Calculated properties

crystal  symmetry  system  theory  remark  result
monoclinic Fe2Te3O12  P2_1/c, no. 14  -  HSE06  not the ground state  largest spin moment on one atom 4.212 μB
orthorhombic Mg2MnGaN4 (110)  Pmn2_1, no. 31  8.5 Å thick  WC  -  largest spin moment on one atom 1.667 μB
monoclinic MnPt2Se6  C2/m, no. 12  opposite spins on successive (001) layers  rev-vdW-DF2  -  largest spin moment on one atom 2.977 μB; energy relative to the ferromagnetic start 3.43 meV per Mn atom
trigonal BaFeTeO6  P312, no. 149  -  PBE0  -  largest spin moment on one atom 2.110 μB